At the r2SCAN+U+rVV10 level, V2AtBr5 (C2) shows an atomic volume of 30.4 A^3/atom.

At the DFT-r2SCAN level, Sc3BS6 (Cmc21) shows a heat of formation of -1.68 eV/atom.

According to r2SCAN+U, LaCrF6 (R-3m) has a distance to the convex hull of 53 meV/atom and a density ρ of 5.20 g/cm^3.

According to r2SCAN+rVV10, C6H5Ag2ClO5S (P2_1/c) has an electron effective mass along b of 4.9 m0, an electron effective mass at 15° from c* of 6.6 m0 and a me* (15° from [100]) of 12 m0.

According to r2SCAN+rVV10, KTlAg2Cl6 (R3) has a VB1–VB2 splitting of 0.00 eV.

According to r2SCAN with HSE06 band edges, the vanadium self-interstitial in wolframite-type InVO4 (remark: further charges may be stable) has an E(+5/+4) - E_VBM of 1.76 eV, an E(+4/+3) - E_VBM of 1.91 eV and an E(+3/+2) - E_VBM of 2.14 eV.

At the DFT-r2SCAN level, interstitial Zn in amorphous Ta2O5 (mean over sites, Fermi level at the valence band's top, against hcp Zn) (remark: the same calculation in HSE06 failed its lab check; a learned potential made the glass) shows a formation energy in charge state +2 of -5.54 eV, a formation energy in charge state +1 of -1.89 eV and a formation energy in charge state 0 of 1.30 eV.

According to PET-MAD-S 1.6 (machine-learned potential), Rb2NaInI4 (P2/m) (remark: without LO-TO splitting) has a highest Γ-point phonon frequency of 117 1/cm.

According to AK13, Ge4N4SO (Cm) has a mean high-frequency relative permittivity of 4.142 and a mean long-wavelength refractive index of 2.035.

According to optB88-vdW, Mo2S2SeTe (P3m1) has an atomic volume of 21.2 A^3/atom.

According to DFT-r2SCAN, YbCd4O(BO3)3 (Cm) has an occupation n_2p per B atom of 1.1, a VBM-referenced center of mass of the occupied B 2p partial DOS of -4.61 eV, an occupation n_2p per O atom of 5.1 and a VBM-referenced center of mass of the occupied O 2p partial DOS of -2.83 eV.

According to r2SCAN+rVV10, Sc2Te3 (R-3m) has a basal-plane hole effective mass of 0.50 m0 and a hole effective mass along [001] of 0.39 m0.

At the HSE06+SOC level, positive charge carriers (holes) in Ca5Ga2Sb6 (Pbam) shows a Seebeck coefficient at 900 K and a carrier concentration of 1e+18 cm⁻³ of -26 uV/K, a Seebeck coefficient at 900 K and a carrier concentration of 1e+19 cm⁻³ of 48 uV/K, a Seebeck coefficient at 900 K and a carrier concentration of 1e+20 cm⁻³ of 192 uV/K and a Seebeck coefficient at 900 K and a carrier concentration of 1e+21 cm⁻³ of 36 uV/K.

According to DFT-r2SCAN, Y5AgTe4 (I4/m) has a rigidity modulus of 33 GPa and a Young's modulus of elasticity of 83 GPa.

According to DFT-r2SCAN, LaRh2Sb (Pnma) has a DOS(EF) (with SOC) of 0.49 per eV per atom.

At the DFT-r2SCAN level, Rb3Ag2F9 (P-3m1) shows a basal-plane hole effective mass of 4.7 m0 and a hole effective mass along [001] of 34 m0.

At the DFT-r2SCAN level, NiGa2S4 (C2) shows a C46 of -12.0 GPa.

According to r2SCAN+D3(BJ), SnZrNb2S8 (P2/m) has an a of 6.272 Å, a cell parameter along the b axis of 3.514 Å and a unit-cell edge length c of 11.63 Å.

At the r2SCAN+rVV10 level, C14H12MnN2O4S (P-1) shows a largest sphere-integrated spin magnetic moment of 4.16 μ_B.

According to DFT-r2SCAN, La5RuSn3 (P6_3/mcm) has an imaginary dielectric function ε2 (interband only) at 3 eV of 13 and an imaginary dielectric function ε2 (interband only) at 5 eV of 8.2.

At the r2SCAN+SOC level, Cu2ScCrO4 (P-3m1) shows a total spin magnetisation (μ₀M_spin) of 0.37 T.

At the DFT-r2SCAN level, La3Mg3Ir2Pd (P-62m) shows an unscreened plasma energy of the conduction electrons of 2.77 eV, a smallest principal Drude plasma energy ħω_p of 2.41 eV, a lowest plasmon energy of 12.25 eV, a plasmonic quality factor −ε1/ε2 at 633 nm of 0.12, a percentage of solar radiation absorbed by an opaque slab of 40 % and a visible light transmittance of a 10 nm film of 26 %.

According to DFT-HSE06, magnesium impurity on the gallium site at the ErAs(001)-on-GaAs(001) interface, arsenic-terminated (incorporated dose: 1.56x10^14 at/cm2) (remark: the Fermi level reaches a band edge; a coarse k-mesh; an idealized interface; the same calculation in r2SCAN failed its lab check on Si and Ge) has a ΔSBH for electrons (doped − undoped) of 0.02 eV.

According to DFT-r2SCAN, Li3Y2AlS6 (C2/m) has an avg. Bader charge (Li) of 0.91 e, an avg. Bader charge (Y) of 2.02 e, an avg. Bader charge (Al) of 2.35 e and an avg. Bader charge (S) of -1.52 e.

At the r2SCAN with HSE06 band edges level, the V_Mg defect in low clinoenstatite MgSiO3 (on the 4e position, fractional coordinates 0.24, 0.01, 0.46) shows a number of unpaired electrons in the -1 charge state of 1 and a number of unpaired electrons in the -2 charge state of 0.00.

According to DFT-HSE06, V2Se3 (P2_1/m) has a largest eigenvalue of the hole effective mass tensor of 0.98 m0, a valence band DOS mass of 1.3 m0 and a VB effective density of states at 300 K of 3.8e+19 cm^-3.

According to DFT-r2SCAN, Fr4Pa3O10 (I4/mmm) has a DOS(EF) (with SOC) of 0.23 per eV per atom.

At the r2SCAN+U level, Ni2Fe3V(PO4)6 (R3) shows a C11 of 251 GPa, a C12 of 117 GPa, a C13 of 91.3 GPa, a C33 of 209 GPa, a C44 of 52.1 GPa and a C14 of -0.2 GPa.

According to DFT-PBEsol, Be2PN3 (Cmc2_1) (ε_[001] = +1.5%, uniaxial) has a minimum optical phonon frequency ω_min at the Γ point (imaginary modes negative) of 313.5 1/cm, a mean high-frequency relative permittivity of 4.698 and a mean long-wavelength refractive index of 2.167.

According to DFT-HSE06, C7H5NO3S (P2_1/c) has a calculated energy gap of 4.61 eV.

According to DFT-r2SCAN, MnFe4Ga (1-11) (P-1) has a surface energy per unit area of 2.15 J/m2.

At the DFT-r2SCAN level, Gd2O3 (R-3c) (for T = 300 K) shows a median MFP of heat-carrying phonons of 87 nm, a thermal-conductivity-weighted median phonon group velocity of 2.6 km/s and a median lifetime of heat-carrying phonons of 29 ps.